Computed values

PBE predicts that WC-type niobium mononitride has a cell volume (Z = 1) of 22.10 Å³.